First-principles data

At the HSE06 level, C5H8CuO5 [P2_1/c] shows a sizes of the largest moments within atomic spheres (Cu) of 0.77 μB. At the HSE06 level, Cu2PrNaF8 [I422] (remark: 4f moments left out) shows a sizes of the largest moments within atomic spheres (Cu) of 0.81 μB. According to HSE06, MnP4O12 [Pbcn] has a sizes of the largest moments within atomic spheres (Mn) of 2.57 μB. At the HSE06 level, V3RbF9 [P6/mmm] shows a sizes of the largest moments within atomic spheres (V) of 1.78 μB. At the HSE06 level, V2ScO4 [I4_1/amd] shows a sizes of the largest moments within atomic spheres (V) of 1.85 μB. According to HSE06, AgCu2MgO2(SeO4)2 [P1] has a sizes of the largest moments within atomic spheres (Cu) of 0.73 μB. According to HSE06, AgRb3F7 [P4/mbm] has a sizes of the largest moments within atomic spheres (Ag) of 0.39 μB and a sizes of the largest moments within atomic spheres (F) of 0.16 μB. According to HSE06, CoNaRb2F6 [Immm] has a sizes of the largest moments within atomic spheres (Co) of 3.22 μB and a sizes of the largest moments within atomic spheres (F) of 0.11 μB. At the HSE06 level, NiMg4O5 [C2/m] shows a sizes of the largest moments within atomic spheres (Ni) of 1.71 μB. At the HSE06 level, InAg3Br8 [C2/m] shows a sizes of the largest moments within atomic spheres (Ag) of 0.22 μB and a sizes of the largest moments within atomic spheres (Br) of 0.20 μB. At the HSE06 level, NiAuF5 [C2/c] shows a sizes of the largest moments within atomic spheres (Ni) of 1.75 μB. According to HSE06, BaTi4S8 [R-3m] has a sizes of the largest moments within atomic spheres (Ti) of 0.44 μB. At the HSE06 level, NpHgAg2O6 [P-1] shows a sizes of the largest moments within atomic spheres (Ag) of 0.22 μB and a sizes of the largest moments within atomic spheres (O) of 0.20 μB. At the HSE06 level, N2H8CrCl6 [Fm-3m] shows a sizes of the largest moments within atomic spheres (Cr) of 2.02 μB. According to HSE06, InCuCsP6O18 [P-1] has a sizes of the largest moments within atomic spheres (Cu) of 0.81 μB. At the HSE06 level, Cr3Tl2LiF12 [C2] shows a sizes of the largest moments within atomic spheres (Cr) of 2.40 μB. At the HSE06 level, Li4HfVO6 [C2] shows a sizes of the largest moments within atomic spheres (V) of 0.78 μB. According to HSE06, Ta2WTe2Se4 [P3m1] has a sizes of the largest moments within atomic spheres (Ta) of 0.47 μB. At the HSE06 level, MnAg4Cl6F [F-43m] shows a sizes of the largest moments within atomic spheres (Mn) of 4.19 μB. According to HSE06, InFe2BiO6 [R3] has a sizes of the largest moments within atomic spheres (Fe) of 3.99 μB. At the HSE06 level, RhCa2N2 [C2/m] shows a sizes of the largest moments within atomic spheres (Rh) of 0.64 μB and a sizes of the largest moments within atomic spheres (N) of 0.24 μB. According to HSE06, FeLi4SbO6 [C2] has a sizes of the largest moments within atomic spheres (Fe) of 4.04 μB and a sizes of the largest moments within atomic spheres (O) of 0.11 μB. According to HSE06, Co2NiAgF8 [Cmmm] has a sizes of the largest moments within atomic spheres (Co) of 2.63 μB, a sizes of the largest moments within atomic spheres (Ni) of 1.77 μB and a sizes of the largest moments within atomic spheres (Ag) of 0.60 μB. At the HSE06 level, cerium bromide [P6_3/m] shows a sizes of the largest moments within atomic spheres (Ce) of 0.99 μB.